According to DFT-r2SCAN, CuLaCa2Ba [P4/mmm] has a density of states at the Fermi level of 1.11 per eV per atom. At the r²SCAN+rVV10 with HSE06 band edges level, Pm-3m BaZrO3(100) on F-43m AlAs(110) shows an E_v(BaZrO3) - E_v(AlAs) of -2.43 eV and an E_c(BaZrO3) - E_c(AlAs) of 0.272 eV. According to r²SCAN with HSE06's shift, amorphous Mg28In26Sn23Zn23 oxide (remark: a learned potential made the glass) has an optical constant n at 633 nm of 2.012. According to r²SCAN+U shifted to the HSE06 gap, CrBi3O7 [C2221] has a n_a(589 nm) of 1.71, a b-axis refractive index at 589 nm of 1.67 and a refractive index for 589 nm light polarised parallel to the c-axis of 1.58. At the DFT-r2SCAN level, Zn2Rh3Zr [P-3m1] shows a theoretical density of 10.04 g/cm3, an energy relative to the most stable decomposition products of 8 meV per atom, an atomization energy per atom of 4.89 eV per atom and a DOS(E_F) of 0.28 per eV per atom. According to DFT-r2SCAN, KIn(SeO3)2 [Pnma] (at 300 K) has a phonon frequency at 50% of cumulative κ_lat (grain size 100 nm) of 45 cm⁻¹ and a phonon frequency at 90% of cumulative κ_lat (grain size 100 nm) of 158 cm⁻¹. According to DFT-r2SCAN, Zn3MgSb3 [R-3] has an ε″ (interband, 3 eV) of 21 and an ε″ (interband, 5 eV) of 9.3. At the DFT-HSE06 level, ordered ZnS0.75Te0.25 [R3m] shows a calculated E_gap of 1.16 eV. At the DFT-HSE06 level, a Si-on-N antisite neighboring a P-on-Si substitution in β-Si3N4 (remark: P_Si–Si_N(+2) can rearrange into a lower defect; the host may rearrange around P_Si–Si_N(+2); P_Si–Si_N can rearrange into a lower defect) shows a metastable charge-state transition level (+2/+1) referenced to the VBM of 2.84 eV and a metastable charge-state transition level (+2/+1) under the CBM of 2.93 eV. According to DFT-r2SCAN, CoFe3 [P-1] has a stiffness matrix element C24 of 15.8 GPa, a stiffness matrix element C25 of -14.4 GPa, a stiffness matrix element C26 of 27.6 GPa, a stiffness matrix element C34 of -28.4 GPa, a stiffness matrix element C35 of -18.0 GPa and a stiffness matrix element C36 of -10.0 GPa. According to DFT-r2SCAN, La6Ir2PtAu3 [C2/m] has a density of states at the Fermi level of 0.56 per eV per atom. According to r²SCAN + SOC, conduction electrons in MgCa2Sb2 [Cmc21] (remark: The undoped crystal's own electrons and holes change the coefficient by 10 μV/K or more up to 10¹⁸ per cm³ at 900 K, and the second set's often at heavier doping and lower temperature too. Those values hang on the gap, and on giving electrons and holes the same relaxation time. r2SCAN usually makes a gap too narrow. HSE06 gives these bands a gap of 0.85 eV) has a S at carrier concentration 1e+18 cm⁻³ and T = 300 K of -392 μV/K, a S at carrier concentration 1e+19 cm⁻³ and T = 300 K of -202 μV/K and a S at carrier concentration 1e+20 cm⁻³ and T = 300 K of -63 μV/K. According to MACE-MPA-0 (machine-learned potential), Mo5Sc [C2/m] (P = 12 GPa) (remark: without LO-TO splitting) has a highest-frequency Γ mode without LO–TO splitting of 303 cm⁻¹. According to DFT-r2SCAN, Mg2IrCuN2 [Pmmm] has a volume per atom of 13.4 A^3/atom. At the HSE06+D3(BJ) level, ThOHBr [R-3m] shows a m_e* of 1.75 m_e. At the DFT-r2SCAN level, In4N3Sb [Pmm2] shows a lowest zone-center optical phonon frequency (negative if imaginary) of 56.09 cm⁻¹. According to DFT-r2SCAN, KErTe2 [R-3m] has a theoretical density of 5.47 g/cm3 and an energy relative to the most stable decomposition products of -149 meV per atom. At the r²SCAN + SOC level, Al2RhCr [Fm-3m] shows a rhodium orbital moment m_orb for S ∥ a of -0.002 μB and an aluminum orbital moment m_orb for S ∥ a of 0.002 μB. At the DFT-r2SCAN level, double perovskite ScSr2SbO6 [P21/c] shows a temperature coefficient of the band gap at 300 K of -1.01 meV/K, a band gap ZPR of -647 meV, a band gap renormalization at 300 K of -813 meV, a ΔE_g (0 K → 300 K) of -166 meV and a mean ε_∞ of 3.90. According to r²SCAN+U+rVV10, CrCaCs2I6 [C2/m] has an energy separation to the next valence band of the same spin of 0.89 eV. At the DFT-r2SCAN level, SnAgNb4C2 [P-6m2] shows a modulus of elasticity in shear of 67.2 GPa, a Young's modulus E of 178 GPa, a Poisson ratio of 0.32, a theoretical density of 8.31 g/cm3, a bulk modulus of 167 GPa and an elastic anisotropy (universal index) of 0.19. According to DFT-r2SCAN, In2Nb2Ti [R-3m] has a net magnetization of 0.10 μB/atom. According to WC, ZrGe2O6 [P-31m] has a formation energy of -2.28 eV per atom. According to DFT-r2SCAN, Al4ZnSc5 [P4/mmm] has an unscreened plasma energy of the conduction electrons of 3.24 eV, a minimum unscreened ħω_p over polarizations of 2.26 eV, a lowest-energy plasmon of 14.29 eV, a −ε_1/ε_2 at 633 nm of 0.03, an opaque-surface solar absorptance α_sol of 44 % and a light transmittance τ_v of a 10 nm layer of 19 %.